Q: What does r2SCAN+rVV10 give for monolayer GeI₂ stacked on monolayer HfNBr?
A: The adhesion energy is 11.72 meV/Å², the d_interlayer is 3.628 Å and the interface dipole potential step is 0.024 eV.